Calculations on NbVF6 (P-1) with r²SCAN+U (remark: without LO-TO splitting) yield a top zone-centre optical mode of 567 cm⁻¹. With r²SCAN, we obtain for LaFe2B2 (#139) a heat of formation of -0.24 eV/atom. With r²SCAN, we obtain for Rh2RuO6 (#136) a Rh 4d orbital occupancy per atom of 7.0, an occupied Rh 4d band center relative to the Fermi level of -3.36 eV, a Ru 4d orbital occupancy per atom of 5.8, an occupied Ru 4d band center relative to the Fermi level of -3.69 eV, an O 2p orbital occupancy per atom of 4.8 and an occupied O 2p band center relative to the Fermi level of -4.71 eV. Calculations on ScP2O7 (P21) with r²SCAN shifted to the HSE06 gap yield a calculated energy difference ΔE (absorption onset minus band gap) of 0.18 eV, an energy at which direct absorption first reaches 10 per micrometre of 0.61 eV and a theoretical maximum power conversion efficiency of a 0.5 μm thick solar cell from direct absorption of 7.2 %. Calculations on Cr2Pt2AgAu3 (#69) with PBEsol+DMFT yield a maximum PM-phase persistent d-shell moment of 4.347 μB and a largest unscreened (instantaneous) d-shell local moment of 4.430 μB. With r²SCAN+rVV10, we obtain for Sr6Si2NBr (#225) a distance to the convex hull of 224 meV per atom, a cohesive energy of 3.45 eV/atom and a calculated density of 3.60 g/cc. With MS-PBEl, we obtain for Sr2CoPd3Ge4 (#115) (remark: doubtful: it includes the strain energy of another functional's geometry) a heat of formation of -0.63 eV/atom. Calculations on CuSb3(PO4)6 (#146) with r²SCAN yield a K/μ of 1.46, a longitudinal acoustic velocity of 6.09 km/s, a vt of 3.64 km/s, a Debye sound velocity vD of 4.03 km/s, a Debye temperature (ΘD) of 512 K and a minimum phonon thermal conductivity of 1.4 W/m·K.